Within PET-OMat-S (machine-learned potential), Ag$_4$AuSn (C2) is found to have a cell volume (12 atoms) of 225.0 Å³ and a volume per atom of 18.75 Å³.
Within r2SCAN+U, Cs$_2$NpB$_2$O$_7$ (C2/c) is found to have a unit cell volume of 832.8 Å³ and a number of formula units Z of 4.
V4CN3 (P2/m) was studied in HSE12, where its unit cell volume (8 atoms) equals 66.34 Å³.
Within DFT-r2SCAN, SnPb3CGe3 (P3m1) is found to have a conventional cell volume of 220.3 Å³ and a number of formula units Z of 1.
Within DFT-PBEsol, TaNb$_3$N$_4$ (Pmm2) is found to have a cell volume of 169.5 Å³, a number of formula units Z of 2 and a volume per atom of 10.59 Å³.
Within DFT-PBEsol, In3AlSb2As2 (C2) is found to have a volume of the conventional unit cell of 476.8 Å³, a number of atoms in the cell of 16 and a volume per atom of 29.80 Å³.
Within DFT-HSE06, ZnBeAsN$_3$ (Cc) is found to have a volume of the conventional unit cell of 237.6 Å³ and a number of atoms in the cell of 24.
Within SevenNet-l3i5 (machine-learned potential), SiGe (Pmma) is found to have a volume of the conventional unit cell (4 atoms) of 87.63 Å³ and a volume per atom of 21.91 Å³.
Within DFT-r2SCAN, Ca$_8$IrIn$_2$ (C2/m) is found to have a unit cell volume (22 atoms) of 683.8 Å³ and a volume per atom of 31.08 Å³.
BaAs$_2$P (C2) was studied in r2SCAN+rVV10, where its unit-cell volume (16 atoms) equals 429.0 Å³ and its volume per atom equals 26.81 Å³.
Ti$_2$TaGe$_6$ (C222) was studied in DFT-r2SCAN, where its cell volume (18 atoms) equals 284.8 Å³ and its volume per atom equals 15.82 Å³.
Within r2SCAN+U, LuPaF$_8$ (P-42m) is found to have a unit-cell volume of 127.3 Å³, a number of formula units Z of 1 and a volume per atom of 12.73 Å³.